Simulation summary

We ran HSE on Ag2Al2TeSe3 (C2) and found that its unit cell volume is 419.8 Å³ and its number of formula units Z is 2.
We ran GGA-PBEsol on Sc3Ga2N5 (I4/mmm) and found that its unit-cell volume is 210.5 Å³ and its number of formula units Z is 2.
We ran PBEsol+D3 on alpha-NaOH and found that its conventional cell volume (12 atoms) is 117.5 Å³.
We ran r²SCAN on orthorhombic NaLi2F3 (Cmc21) and found that its cell volume V (24 atoms) is 273.1 Å³ and its volume per atom is 11.38 Å³.
When orthorhombic SrZnInAl2 (Imm2) is calculated with HSE, the unit-cell volume (Z = 2) is 228.3 Å³.
When orthorhombic ZnCd3S2Se2 (Fmm2) is calculated with GGA-PBE, the unit cell volume (32 atoms) is 839.8 Å³ and the volume per atom is 26.24 Å³.
When orthorhombic NbW3Si8 (Pmmm) is calculated with MACE-MPA-0 (machine-learned potential), the volume of the conventional unit cell (12 atoms) is 165.0 Å³ and the volume per atom is 13.75 Å³.
When triclinic Al2PAs (P-1) is calculated with r²SCAN, the unit cell volume is 136.1 Å³ and the number of formula units Z is 2.
We ran r²SCAN on La2Ni4GeSb3 (P-4m2) and found that its volume of the unit cell (Z = 1) is 194.0 Å³ and its volume per atom is 19.40 Å³.
We ran r²SCAN on tetragonal YAu2Ge2 (I4/mmm) and found that its unit cell volume is 197.7 Å³ and its number of atoms in the cell is 10.
We ran HSE on CsCl-type CsBr and found that its conventional cell volume (2 atoms) is 81.84 Å³ and its volume per atom is 40.92 Å³.
When triclinic CuCoBrCl3 (P1) is calculated with r2SCAN+U+rVV10, the unit cell volume (6 atoms) is 150.4 Å³.
We ran r²SCAN on Heusler Au2HfIn and found that its unit-cell volume (Z = 4) is 305.6 Å³ and its volume per atom is 19.10 Å³.
We ran PET-OMat-S+D3(BJ) (machine-learned potential) on cubic BN (F-43m) and found that its cell volume V is 46.80 Å³ and its number of atoms in the cell is 8.
When tetragonal Cu2TlBSe4 (I-4) is calculated with GGA-PBEsol, the unit-cell volume is 329.4 Å³, the number of atoms in the cell is 16 and the volume per atom is 20.59 Å³.
When La3PI3 (I4132) is calculated with r²SCAN, the cell volume is 1980 Å³ and the number of formula units Z is 8.